formula & symmetry & theory & result \\
\hline
SmPtSi & I4$_{1}$md & r²SCAN & shear modulus μ 44.2 GPa; E-modulus 119 GPa; Poisson's ratio ν 0.35; crystal density 9.96 g/cm³; inverse volume compressibility 126 GPa; universal anisotropy 0.09 \\
ordered Mg$_{0.5}$Zn$_{2.5}$Hf$_{2}$ & P4/mmm & r²SCAN & shear modulus μ 43.9 GPa; E-modulus 116 GPa; Poisson's ratio ν 0.32; crystal density 10.1 g/cm³; inverse volume compressibility 105 GPa; universal anisotropy 2.3 \\
CaZn$_{3}$O$_{4}$ & Cm & r²SCAN & shear modulus μ 26 GPa; E-modulus 74 GPa \\
Ho$_{6}$Ni$_{2}$Ga & Immm & r²SCAN & shear modulus μ 26.3 GPa; E-modulus 69.3 GPa; Poisson's ratio ν 0.32; crystal density 9.14 g/cm³; inverse volume compressibility 63.7 GPa; universal anisotropy 0.19 \\
Hf$_{3}$TaAl$_{2}$C$_{2}$ & P3m1 & r2SCAN+rVV10 & shear modulus μ 121 GPa; E-modulus 291 GPa \\
Ca$_{2}$Pd$_{3}$PtGe$_{4}$ & P$\bar{4}$m2 & r²SCAN & shear modulus μ 24.4 GPa; E-modulus 67.8 GPa; Poisson's ratio ν 0.39; crystal density 7.83 g/cm³; inverse volume compressibility 99.1 GPa; universal anisotropy 1.3 \\
K7SrAl8O15N & P-1 & r²SCAN & shear modulus μ 44 GPa; E-modulus 110 GPa \\
Co$_{2}$Si$_{3}$ & P$\bar{3}$m1 & r²SCAN & shear modulus μ 106 GPa; E-modulus 273 GPa \\